Q: What does HSE06+D3 give for tetraberyllium boride (P4/nmm, #129)?
A: The enthalpy of formation is -0.01 eV/atom.
Experimentally, Be4B (P4/nmm) has a formation enthalpy of -18.8 kcal/mol (298 K).

Task: estimate the r2SCAN+rVV10+SOC result for Ti2CSi (Imm2, #44).
Answer: enthalpy of formation -0.52 eV/atom

Task: estimate the r2SCAN meta-GGA result for Ga5Ni6Hf2 (Pm-3, #200).
Answer: enthalpy of formation -0.51 eV/atom

Task: estimate the WC result for MgTiO3 (R32) (remark: doubtful: it includes the strain energy of another functional's geometry).
Answer: enthalpy of formation -2.77 eV/atom
Experiment gives MgTiO3 (R-3) a formation enthalpy of -1571.1 kJ/mol, or -3.2567 eV/atom (298 K).